Calculated properties

Compound  Space group  Functional  Remark  Result
monoclinic Li3Mn2FeO6  C2/m, No. 12  r2SCAN+U  -  shortest Mn–O distance 1.89 Å; shortest Fe–O distance 1.96 Å; shortest Li–O distance 2.03 Å
orthorhombic FeGe  Pnma, No. 62  r2SCAN  -  mean Bader charge on iron atoms 0.21 e; mean Bader charge on germanium atoms -0.21 e
triclinic ZnCdSi2P3As  P1, No. 1  r2SCAN+D4  doubtful: it includes the strain energy of another functional's geometry  energy of mixing ΔE_mix (reference states: Zn2Si2P3As and Cd2Si2P3As, both in space group C2) 13.17 meV/atom
orthorhombic ZnSnF4  Cmc21, No. 36  HSE06  -  calculated E_g 5.2 eV